DFT results

compound, space group, functional, result
Ca₂Zn₃S₅, R3m, PET-MAD-S 1.6 (machine-learned potential), cell volume (hexagonal axes) 709.3 Å³; number of formula units Z 3; volume per atom 23.64 Å³
BaAg₂Al₅, Immm, r2SCAN meta-GGA, cell volume (16 atoms) 331.2 Å³
TiNbRu2, P4/mmm, DFT (PBEsol), cell volume (4 atoms) 59.23 Å³; volume per atom 14.81 Å³
In₂Ga₃AlP₆, Cm, DFT (PBEsol), cell volume (Z = 2) 523.3 Å³; volume per atom 21.81 Å³
FeHf₂NbO₈, Cmm2, DFT (PBEsol), cell volume 281.8 Å³; number of atoms in the cell 24
MgGeSi₂N₄, I-4, DFT (PBE), cell volume 186.2 Å³; number of formula units Z 2
ZrMnAuIn, P4mm, MACE-MPA-0 (machine-learned potential), cell volume (Z = 1) 74.81 Å³
ZrNbN, P4/nmm, optB86b-vdW, cell volume (Z = 2) 86.54 Å³; volume per atom 14.42 Å³
Cd₃HgZn₄Se₈, R3m, DFT-LDA, cell volume (hexagonal axes) 1164 Å³; number of atoms in the cell 48
Sr₆Lu₁₇AgO₃₂, Pm, HSE06 hybrid DFT, cell volume 773.4 Å³; number of formula units Z 1
sulfur (S), R-3, r²SCAN+rVV10, "cell volume (hexagonal axes, 18 atoms) 416.0 Å³"
Ni3N, P6322, r2SCAN meta-GGA, cell volume 76.80 Å³; number of formula units Z 2
ThCr2Si2-type BaRu₂As₂, I4/mmm, PET-OMat-S (machine-learned potential), cell volume 219.9 Å³; number of atoms in the cell 10
Ba2Bi, I4/mmm, r²SCAN+rVV10, cell volume 532.0 Å³; number of formula units Z 4
HfNF, R-3m, r2SCAN meta-GGA, "cell volume (hexagonal axes, 18 atoms) 207.2 Å³"
NaGaH4, I41/amd, r²SCANh, cell volume (24 atoms) 309.8 Å³; volume per atom 12.91 Å³